Calculated properties

formula  symmetry  functional  result
ordered CaMg₀.₅Zn₁.₅In₂  P-4m2  r2SCAN  mean Ca Bader volume 15.9 Å3; mean Mg Bader volume 7.8 Å3; mean Zn Bader volume 22.7 Å3; mean In Bader volume 31.3 Å3
SrMg₂Cu₂  I4/mmm  r2SCAN  mean Sr Bader volume 20.4 Å3; mean Mg Bader volume 9.9 Å3; mean Cu Bader volume 35.0 Å3
Ba₄Rh₃ZrO₁₂  R-3m  r2SCAN  mean Ba Bader volume 22.1 Å3; mean Rh Bader volume 10.4 Å3; mean Zr Bader volume 9.8 Å3; mean O Bader volume 12.5 Å3
PdBr3F  C2/m  r2SCAN  mean Pd Bader volume 16.5 Å3; mean Br Bader volume 28.5 Å3; mean F Bader volume 15.3 Å3
KNaHfTe₃  C2/m  r2SCAN+rVV10  mean K Bader volume 21.4 Å3; mean Na Bader volume 10.5 Å3; mean Hf Bader volume 15.3 Å3; mean Te Bader volume 48.0 Å3
CaAg9Bi2  R-3m  r2SCAN  mean Ca Bader volume 15.4 Å3; mean Ag Bader volume 20.0 Å3; mean Bi Bader volume 29.1 Å3
BaCa₂Pt₇B₂  R-3m  r2SCAN  mean Ba Bader volume 20.0 Å3; mean Ca Bader volume 13.6 Å3; mean Pt Bader volume 20.9 Å3; mean B Bader volume 6.6 Å3
Mg₂Co₃  C2/m  r2SCAN  mean Mg Bader volume 6.2 Å3; mean Co Bader volume 18.8 Å3